Computed values

crystal, space group, case, theory, remark, result
O10Tm3U2, C2/m, -, r²SCAN+U, -, M_tot (excl. 4f) 1 μB per formula unit; magnetization excluding 4f moments 0.064 T
Fe2O24P6TeV3, P1, -, r²SCAN+U, -, density of states effective mass for electrons 16 m0; conduction band effective density of states Nc at 300 K 1.6e+21 per cm³; energy separation to the next conduction band of the same spin 0.02 eV; DOS effective mass m*_DOS (holes) 17 m0; Nv at 300 K 1.7e+21 per cm³; spacing between the uppermost valence band and the next one of like spin 0.04 eV
As4Ti3Zr, P3m1, -, DFT (r2SCAN), -, unscreened Drude ħω_p 2.53 eV; minimum Drude plasma frequency over polarization directions 1.92 eV; energy of the lowest-lying plasmon 19.47 eV; solar energy absorption of an opaque layer 47 %; fraction of daylight transmitted by a 10-nm-thick film 31 %; width of the photon-energy range with hyperbolic dispersion 0.00 eV
I6SnSr2, R-3m, -, PET-OMAD-S+D3(BJ) (machine-learned potential), without LO-TO splitting, highest optical phonon frequency at Γ 168 cm⁻¹
Na2O5Te2, C2/c, "praseodymium replacing sodium, 8f site, fractional coordinates 0.17, 0.01, 0.71", hybrid DFT (HSE06), further charges may be stable; 4f levels left out, (2+/0) charge transition level above the VBM 2.65 eV; (2+/0) charge transition level below the CBM 1.44 eV
Cl6In2Np, P42/mnm, -, r²SCAN+rVV10, -, Np-projected spin moment magnitude from a calculation with spin-orbit coupling 2.74 Bohr magnetons
NbNiTi4, P4/mmm, -, DFT (r2SCAN), -, D(EF) 1.09 per eV per atom
CoCu2O5Si, C2/m, -, r²SCAN+U, -, phonon cutoff frequency 1011 cm⁻¹; highest longitudinal-optic mode frequency at the Brillouin zone centre 989 cm⁻¹; phonon band centre 397 cm⁻¹; Debye temperature from the first moment of the phonon density of states 762 K; width of the largest phonon bandgap 213 cm⁻¹; zero-point energy (ZPE) 73.9 meV per atom
6H SiC(0001)B on P63/mmc WS2(0001), -, -, r²SCAN+rVV10 with HSE06 band edges, -, valence band offset (SiC relative to WS2) -0.28 eV; conduction band offset (SiC relative to WS2) 1.13 eV
Cl6KTcTl, P-31c, -, r²SCAN + spin-orbit coupling, -, MCA constant 0.063 MJ/m³; magnetocrystalline anisotropy (MCA) 0.11 meV per magnetic atom
O3TiY, Cc, -, r²SCAN+U, -, single-crystal elastic constant C11 215 GPa; single-crystal elastic constant C12 84.4 GPa; single-crystal elastic constant C13 126 GPa; single-crystal elastic constant C22 192 GPa; single-crystal elastic constant C23 117 GPa; single-crystal elastic constant C33 284 GPa
Co7P4, P-6m2, -, DFT-LDA, -, mean density of states in a window of roughly ±0.4 eV centred on EF 1.017 states/eV per atom; spin polarization around the Fermi energy -23.67 %; maximum local spin moment 0.655 Bohr magnetons
Sb4Sr5V, C2, -, DFT (r2SCAN), the magnetic order is undecided, max. atomic moment 1.90 Bohr magnetons; magnetization 0.02 T
rock salt CSn, -, -, r²SCAN+rVV10, -, spin polarization of the current (negative for minority spin) 0.00 %; root-mean-square band velocity at EF 7.01 10⁵ m/s; min. plasma freq. over all directions 6.53 eV; ρ0λ 9.4 10⁻¹⁶ Ω m²; ρλ figure of merit along the optimum axis 9.4 10⁻¹⁶ Ω m²; ρλ figure of merit along the least favorable axis 9.4 10⁻¹⁶ Ω m²
IrSiS, P21/c, "As on S's site, in the growth that favours it most", r²SCAN with HSE06 band edges, further charges may be stable, "formation energy (charge 0, Fermi level at VBM) 1.78 eV; formation energy (charge -1, Fermi level at VBM) 2.04 eV"
AgAl3As2Te2, P-4m2, "arsenic-site vacancy, in the growth limit that most favours this defect", r²SCAN+rVV10 with HSE06 band edges, further charges may be stable, "formation energy (charge +1, Fermi level at VBM) 3.06 eV; formation energy (charge 0, Fermi level at VBM) 3.71 eV; formation energy (charge -1, Fermi level at VBM) 3.90 eV"
As2KORbSc2, I4mm, -, HSE12s, -, theoretical bandgap 0.73 eV
O5Sc2Zr, Cmc21, -, hybrid DFT (HSE06), -, theoretical smallest direct gap 6.27 eV
BrLuMoO4, P-1, "(001) slab, O-terminated, with Br and Mo beneath, from the bulk band edges", hybrid DFT (HSE06), -, VBM depth below vacuum 8.83 eV
Al3CuO6, R32, -, DFT (r2SCAN), -, atomic volume 8.7 A^3/atom
IrLaNSi, P4/nmm, "lead replacing iridium, 1-in-8 replacement", DFT (r2SCAN), -, energy of substitution 5.09 eV
AgCaScTe3, P21/m, -, r²SCAN+rVV10, -, shear modulus μ 19.1 GPa; Young's modulus (Y) 50.2 GPa; ν 0.31; ρ 5.76 g cm⁻³; inverse volume compressibility 43.7 GPa; AU 2.1
AuPd2Zr, Pmmn, -, DFT (r2SCAN), -, real permittivity ε′ at 633 nm 11; ε″(633 nm) 19
O2SbY2, I4/mmm, using the Y2BiO2 cell parameters, MACE-MPA-0 (machine-learned potential), without LO-TO splitting, highest optical phonon frequency at Γ 486 cm⁻¹